crystal; space group; measured; functional; result
cubic B6 Fe21 Zr2; Fm-3m, No. 225; -; DFT (r2SCAN); "energy above hull 91 meV/atom; cohesive energy 5.23 eV/atom; states at Fermi level 0.52 per eV per atom; unenhanced Sommerfeld coefficient 35.4 mJ/(mol K²); density 7.44 g/cm³"
RuRh4Pt5; P4/mmm; -; DFT (r2SCAN); "energy above hull 26 meV/atom; cohesive energy 5.65 eV/atom; states at Fermi level 1.50 per eV per atom; unenhanced Sommerfeld coefficient 35.4 mJ/(mol K²); density 17.06 g/cm³; cohesive energy with spin-orbit coupling 5.29 eV/atom"
CoNiAs; P4/nmm; -; DFT (r2SCAN); "energy above hull 102 meV/atom; cohesive energy 4.20 eV/atom; states at Fermi level 0.27 per eV per atom; unenhanced Sommerfeld coefficient 1.92 mJ/(mol K²); density 8.68 g/cm³"
cubic As1 Co1 V1; F-43m, No. 216; -; DFT (r2SCAN); "energy above hull 69 meV/atom; cohesive energy 4.46 eV/atom; states at Fermi level 0.80 per eV per atom; unenhanced Sommerfeld coefficient 5.64 mJ/(mol K²); density 7.35 g/cm³"
tetragonal C1 Co1 Tm1; P42/mmc, No. 131; -; DFT (r2SCAN); "energy above hull 0.0 meV/atom; states at Fermi level 0.29 per eV per atom; unenhanced Sommerfeld coefficient 2.04 mJ/(mol K²); density 9.13 g/cm³; net moment without 4f moments 0.00 μB per formula unit"
HfZrIr; Pnma; -; DFT (r2SCAN); "energy above hull 0.0 meV/atom; cohesive energy 7.20 eV/atom; states at Fermi level 0.72 per eV per atom; unenhanced Sommerfeld coefficient 5.10 mJ/(mol K²); density 12.66 g/cm³; formation energy with spin-orbit coupling -0.822 eV/atom"
rhombohedral Fe2 Mn7 Zr3; R-3m, No. 166; -; DFT (r2SCAN); "energy above hull 115 meV/atom; cohesive energy 4.11 eV/atom; states at Fermi level 0.80 per eV per atom; unenhanced Sommerfeld coefficient 22.8 mJ/(mol K²); density 6.96 g/cm³"
PdCu5Zn6; Cmmm; -; DFT (r2SCAN); "energy above hull 13 meV/atom; cohesive energy 2.88 eV/atom; states at Fermi level 0.26 per eV per atom; unenhanced Sommerfeld coefficient 7.3 mJ/(mol K²); density 8.86 g/cm³"
cubic Au1 Ba3 Ca1; Pm-3m, No. 221; -; DFT (r2SCAN); "energy above hull 68 meV/atom; cohesive energy 2.62 eV/atom; states at Fermi level 0.71 per eV per atom; unenhanced Sommerfeld coefficient 8.40 mJ/(mol K²); density 4.00 g/cm³; formation energy with spin-orbit coupling -0.302 eV/atom"
orthorhombic Cr1 N3 Th2; Immm, No. 71; density 10.623 g/cm³ (U2CrN3 type, X-ray density); DFT (r2SCAN); "energy above hull 0.0 meV/atom; cohesive energy 6.57 eV/atom; states at Fermi level 0.12 per eV per atom; unenhanced Sommerfeld coefficient 1.74 mJ/(mol K²); density 10.55 g/cm³; formation energy with spin-orbit coupling -1.608 eV/atom"
tetragonal In1 Ir2 V1; P4/mmm, No. 123; -; DFT (r2SCAN); "energy above hull 71 meV/atom; cohesive energy 5.73 eV/atom; states at Fermi level 0.44 per eV per atom; unenhanced Sommerfeld coefficient 4.16 mJ/(mol K²); density 14.97 g/cm³; formation energy with spin-orbit coupling -0.390 eV/atom"
trigonal As1 Cu1 Ir1 O6; P-31c, No. 163; -; DFT (r2SCAN); "energy above hull 84 meV/atom; cohesive energy 4.35 eV/atom; states at Fermi level 0.30 per eV per atom; unenhanced Sommerfeld coefficient 6.39 mJ/(mol K²); density 7.67 g/cm³; formation energy with spin-orbit coupling -0.926 eV/atom"